First-principles data

[r2SCAN meta-GGA] ordered BaCd0.5Zn0.5AsF in P-4m2, tetragonal: 4s-projected electron count per As site in the occupied bands = 1.8, occupied As 4s band center relative to the valence band maximum = -10.33 eV, 4p-projected electron count per As site in the occupied bands = 4.7, occupied As 4p band center relative to the valence band maximum = -2.05 eV, 2p-projected electron count per F site in the occupied bands = 5.7, occupied F 2p band center relative to the valence band maximum = -5.60 eV
[r2SCAN meta-GGA] ScIr2Ga in P4/mmm, tetragonal: 4p-projected electron count per Ga site in the occupied bands = 2.3, mean energy of the filled gallium 4p states measured from the Fermi level = -4.98 eV